First-principles data

According to r2SCAN+rVV10, NaTa13Bi2 in P4/mmm has a net moment of 0.00 μB/formula unit. At the r2SCAN+rVV10 level, Sr(CF4)6(PF6)2 in R-3 shows a total magnetic moment per formula unit of 0.00 μB. At the AM05 level, RuCuBi2O6 in R3 (remark: not the ground state; doubtful: this method may have relaxed the cell to another structure than the given one) shows a magnetic moment of 2.28 μB/formula unit. According to PBEsol+U, DyHgPb in F-43m (remark: another spin order may be lower) has a magnetic moment of 4.58 μB/formula unit. According to optB88-vdW, TiMnTe4 in C2/m has a total spin moment of 3.27 μB per formula unit. At the r2SCAN+rVV10 level, ScAlO3 perovskite in Pnma shows a total spin moment per formula unit of 0.00 μB. At the DFT-PBEsol level, B2 ScIr in Pm-3m shows a total magnetic moment per formula unit of 0.00 μB. According to DFT-PBEsol, MnFeCoPd in I-4m2 (remark: not the ground state) has a magnetic moment per formula unit of 4.72 μB.